Calculated properties

With PET-MAD-S 1.6 (machine-learned potential), we obtain for In1 Lu1 N1 Sc2 in P4/mmm a unit cell volume (5 atoms) of 93.12 Å³ and a volume per atom of 18.62 Å³.

With PBEsol, we obtain for Al3 Ga2 In1 P6 in P-4m2 a volume of the conventional unit cell of 253.1 Å³ and a number of atoms in the cell of 12.

With PBEsol, we obtain for Hf1 K2 Li2 Te4 in C222 a unit cell volume (Z = 2) of 594.1 Å³ and a volume per atom of 33.00 Å³.

With PBEsol, we obtain for rock-salt potassium bromide in Fm-3m a conventional cell volume (Z = 4) of 281.8 Å³.

With LDA, we obtain for Cu1 In1 Pb2 in P4/mmm a cell volume V (4 atoms) of 92.20 Å³.

With r2SCAN, we obtain for Al7 Ge33 in P-3 a unit cell volume of 1787 Å³ and a number of atoms in the cell of 80.

Calculations on Se4 Sn1 Zr1 in I-4 with PBEsol yield a unit cell volume of 361.3 Å³, a number of formula units Z of 2 and a volume per atom of 30.11 Å³.

Calculations on As2 Ga3 Sb1 in P3m1 with PBE yield a unit cell volume of 155.0 Å³, a number of formula units Z of 1 and a volume per atom of 25.83 Å³.

Calculations on Ba4 F1 Sb1 Te2 in I4/mmm with PBEsol yield a volume of the unit cell (Z = 2) of 626.7 Å³ and a volume per atom of 39.17 Å³.

Calculations on Al1 Cu2 Pt1 in Pmm2 with SCAN+rVV10 yield a volume of the unit cell of 50.60 Å³ and a number of atoms in the cell of 4.

Calculations on Bi2 Cl8 Hg3 S2 in C2/m with rev-vdW-DF2 yield a cell volume V of 805.3 Å³ and a number of atoms in the cell of 30.

Calculations on In2 N5 Nb1 Zn2 in P21 with r2SCAN yield a volume of the unit cell (Z = 4) of 548.4 Å³.